[BEEF-vdW] In₂Au₄BiSb [Amm2], SL with (m, n) = (2, 2): calculated E_gap = 0.0 eV
[HSE06] La₁.₅In₀.₅O₃ [Ia-3], random mixed crystal: calculated E_gap = 4.1 eV
[HSE06] Fr4PoSe [P4/mmm]: calculated E_gap = 1.8 eV
[M06-SX] K₃AgC₄N₄ [R3c]: calculated E_gap = 6.2 eV
[r²SCAN] CuAu4Zn3 [I4/mmm]: calculated E_gap = 0.0 eV
[HSE06] LaAg₆F₁₂ [R-3]: calculated E_gap = 0.4 eV
[HSE06] Y₃Zr₂TaN₆ [C2/m]: calculated E_gap = 0.0 eV
[HSE06] Y₄Ni₃FeO₁₂ [P-1]: calculated E_gap = 0.0 eV
[r²SCAN] Zr₄O₂SbS [P-6m2]: calculated E_gap = 0.0 eV
[HSE06] K₃Li₂VF₈ [P-3m1]: calculated E_gap = 3.6 eV
[LDA] Sc₂Te [I4/mmm], -3% (001) biaxial strain: calculated E_gap = 0.0 eV
[HSE06] BaHfGe₂O₇ [C2]: calculated E_gap = 5.5 eV